* Rb$_2$FrBr$_3$ (P$\bar{3}$m1): r²SCAN+rVV10 shifted to the HSE06 gap refractive index in the long-wavelength limit 1.62, clamped-ion dielectric permittivity ε(∞) 2.64, real refractive index (589 nm) 1.65, birefringence Δn at long wavelengths 0.003, optical birefringence at 589 nm 0.004, Abbe no. 38
* BaH2SiP4O14 (P-1): r2SCAN specific heat c$_v$ at 298 K 0.609 J/g·K